DFT results

## Ti₄MoC₅ (R-3m, No. 166), point defect Sc(Ti) (site 1 of 2), 1-in-16 replacement
r2SCAN meta-GGA results
cell parameter a: 3.066 Å
cell parameter along the c axis: 37.79 Å
mean dopant–neighbour distance over the 6 closest atoms: 2.232 Å
volumetric strain based on volume per atom: 1.017 %

## Li₃La₂(BO₃)₃ (P2₁/c, No. 14)
HSE06 hybrid DFT results
calculated minimum direct energy gap: 6.70 eV
calculated band gap with SOC: 6.70 eV

## ScGaAl₂N₄ (P-42m, No. 111), under uniaxial strain of -4.5% in the [001] direction
TASK results
calculated band gap Eg: 4.27 eV

## Li3NbO4 (C2/m)
HSE06 hybrid DFT results
calculated band gap Eg: 5.43 eV